Simulation summary

AlN, Ca–vacancy complex (Ca_{Al}–Va_{N}) by HSE06 → trap level E_t − E_v (-1/-2) 5.23 eV, trap depth E_c − E_t (-1/-2) 0.37 eV